formula & symmetry & theory & incompressibility [GPa] \\
\hline
cubic Cs$_{3}$AgBr$_{4}$ (cesium silver bromide) & No. 221 & GGA-PBEsol & 16 \\
ScOBr & Pmmn & r2SCAN+D4 & 36 \\
monoclinic Hg$_{4}$Cd$_{30}$Te (mercury cadmium telluride) & No. 12 & r2SCAN+rVV10 & 50 \\
monoclinic Ba-Rh-Bi compound Ba$_{3}$Rh$_{2}$Bi$_{4}$ & No. 12 & r2SCAN+rVV10 & 46 \\
rhombohedral La-Pd-Pt compound La$_{3}$Pd$_{2}$Pt$_{7}$ & No. 166 & r²SCAN & 160 \\
tetragonal MoSbBi & No. 139 & r2SCAN+D3(BJ) & 53 \\
tetragonal Ti-Cu-Ni compound Ti$_{12}$CuNi$_{3}$ & No. 139 & PET-OMat-S (machine-learned potential) & 122 \\
orthorhombic TiVO$_{4}$ (titanium vanadium oxide) & No. 65 & r²SCAN & 251 \\